First-principles data

In5N3P2 [R-3m] was studied in hybrid DFT (HSE06), where its unit-cell volume (hexagonal axes, Z = 3) equals 464.8 Å³. SnGe$_{2}$Sb$_{2}$Te$_{6}$ [R3m, no. 160] was studied in rev-vdW-DF2, where its unit-cell volume (hexagonal axes) equals 1018 Å³ and its number of atoms in the cell equals 33. Ca$_{4}$S$_{3}$F$_{2}$ [R$\bar{3}$m, no. 166] was studied in DFT (r2SCAN), where its unit cell volume (hexagonal axes, Z = 3) equals 536.2 Å³. ScZn$_{2}$Ge$_{3}$ [R$\bar{3}$m, no. 166] was studied in DFT (r2SCAN), where its cell volume V (hexagonal axes) equals 2798 Å³ and its number of formula units Z equals 24. Within DFT (r2SCAN), TiTa$_{3}$N$_{6}$ [P2$_{1}$/m, no. 11] is found to have a cell volume (Z = 2) of 211.0 Å³. SrOsB$_{4}$ [Cmmm, no. 65] was studied in DFT (r2SCAN), where its unit cell volume equals 263.8 Å³ and its number of formula units Z equals 4. BaSrZr$_{2}$O$_{6}$ [P4/mmm, no. 123] was studied in DFT (r2SCAN), where its volume of the conventional unit cell equals 145.9 Å³ and its number of formula units Z equals 1. Within r2SCAN+rVV10, PbHgF$_{6}$ [R$\bar{3}$, no. 148] is found to have a unit-cell volume (hexagonal axes, 24 atoms) of 366.5 Å³ and a volume per atom of 15.27 Å³. Within DFT (r2SCAN), Y3In5 [Cmcm] is found to have a conventional cell volume (Z = 4) of 825.0 Å³ and a volume per atom of 25.78 Å³. Ba$_{2}$CrF$_{6}$ [Cmce, no. 64] was studied in DFT (PBEsol), where its cell volume equals 558.7 Å³ and its number of atoms in the cell equals 36. Within rev-vdW-DF2, Ti$_{2}$Te$_{3}$ [R$\bar{3}$m, no. 166] is found to have a unit-cell volume (hexagonal axes, Z = 3) of 379.2 Å³. Within DFT (r2SCAN), Y4MgH6 [I4/mmm] is found to have a cell volume (22 atoms) of 323.2 Å³.